Calculated properties

crystal & symmetry & system & theory & remark & result \\
\hline
AgPtO2 & P2/m & - & r²SCAN & - & minimum Pt–O interatomic distance 2.02 Å; minimum Ag–O interatomic distance 2.14 Å \\
a-Sn0.48Ge0.2In0.16Zn0.16O1.76 & - & - & r2SCAN+rVV10 & a learned potential made the glass & dens. 6.17 g/cc \\
C40 CrSi2 & - & positive charge carriers (holes) & r2SCAN + SOC & The undoped crystal's own electrons and holes change the coefficient by 10 μV/K or more up to 10¹⁹ per cm³ at 600 K and up to 10²⁰ at 900 K, and the second set's often at heavier doping and lower temperature too. Those values hang on the gap, and on giving electrons and holes the same relaxation time. HSE06 gives these bands a gap of 1.37 eV & 900 K Seebeck coefficient when doped to 1e+18 carriers per cubic centimeter 94 μV K⁻¹; 900 K Seebeck coefficient when doped to 1e+19 carriers per cubic centimeter 181 μV K⁻¹; 900 K Seebeck coefficient when doped to 1e+20 carriers per cubic centimeter 358 μV K⁻¹; 900 K Seebeck coefficient when doped to 1e+21 carriers per cubic centimeter 203 μV K⁻¹ \\
ordered In0.75Al0.25N & Amm2 & - & PET-OMat-S+D3(BJ) (machine-learned potential) & - & average lattice thermal conductivity at 300 K 66.14 W m-1 K-1; average lattice thermal conductivity of the isotopically pure crystal at 300 K 66.76 W m-1 K-1 \\
Sr3B2Se6 & C2/c & at 300 K & r2SCAN+rVV10 & - & κ_L 1.2 W m-1 K-1; isotopically pure κ_ph 1.2 W m-1 K-1; lattice contribution to the thermal conductivity with 100 nm grains 0.97 W m-1 K-1; thermal diffusivity of the lattice 0.85 mm²/s; heat capacity at constant volume (C_v) 1.41 MJ/(m³ K); anharmonic phonon line width in % of frequency (heat-capacity-weighted average) 2.4 \\
PdPt3S4 & C2/m & - & PET-MAD-S 1.6 (machine-learned potential) & without LO-TO splitting & highest optical phonon frequency at Γ 372 cm⁻¹ \\
ScHf2Fe4Si4 & C2/m & - & r²SCAN & - & logarithmic volume derivative of the magnetic moment 1.51; bulk modulus 146 GPa \\
Fr2MnTiS4 & Fddd & - & r2SCAN+rVV10 & - & zz component of the Ti electric-field-gradient tensor in its principal axis system -2.03 ×10²¹ V/m²; η_Q(Ti) 0.47; absolute value of eQV_zz/h at the titanium nucleus 12.1 MHz; max. NQR freq. (Ti) 2.54 MHz; zz component of the S electric-field-gradient tensor in its principal axis system 2.16 ×10²¹ V/m²; η_Q(S) 0.14 \\